Computed values

[r2SCAN] orthorhombic PdZnP2 in Pca2_1, no. 29, (100) facet: work function = 4.65 eV